First-principles data

Experiment gives NbIr3 (L12, Pm-3m) a density of 18.8 g/cm³. DFT-r2SCAN predicts that NbIr3 (P63/mmc, hexagonal) has a lattice parameter a of 5.544 Å, a c-axis length of 4.455 Å, a theoretical density of 18.75 g cm⁻³, a mean NN distance of 2.735 Å and a shortest interatomic distance of 2.727 Å.
DFT-r2SCAN predicts that YZr3 (Cmcm, orthorhombic) has a g(EF) of 0.64 per eV per atom.
DFT-r2SCAN predicts that Ca3CuAu (C2/m, monoclinic) has a zz component of the Cu electric-field-gradient tensor in its principal axis system of 3.86 ×10²¹ V/m², an electric field gradient asymmetry η at the copper nucleus of 0.45, a magnitude of the Cu quadrupole coupling constant of 20.5 MHz and a Cu NQR frequency ν_NQR (highest line) of 10.6 MHz.
DFT-r2SCAN gives Li2AgNp3S8 (R3m, rhombohedral) an effective hole mass parallel to the ab plane of 2.2 m_0 and an effective hole mass along the crystallographic c axis of 5.9 m_0.
DFT-HSE06 gives C11H17N3O3 (Pc, monoclinic) a computed smallest direct band-gap energy Eg,dir of 4.42 eV and a computed fundamental gap including spin–orbit effects of 4.22 eV.
DFT-r2SCAN predicts that Ni2Rh4GaAl (P4/mmm, tetragonal) has a zz component of the Rh electric-field-gradient tensor in its principal axis system of -0.46 ×10²¹ V/m², an electric field gradient asymmetry η at the rhodium nucleus of 0.88, a zz component of the Ga electric-field-gradient tensor in its principal axis system of 0.15 ×10²¹ V/m², an electric field gradient asymmetry η at the gallium nucleus of 0.00, a magnitude of the Ga quadrupole coupling constant of 0.630 MHz and a Ga NQR frequency ν_NQR (highest line) of 0.315 MHz.
SevenNet-0 (machine-learned potential) gives SrCaZnGa (F-43m) a longitudinal sound velocity vl (polycrystalline) of 3.557 km s⁻¹, a speed of sound (shear waves, polycrystal) of 1.851 km s⁻¹ and a Debye temperature from elastic wave velocities of 204.8 K.
r²SCAN+rVV10 predicts that Ag5RhBr12 (C2/m, monoclinic) has a Rh magnetic moment of 0.10 μ_B.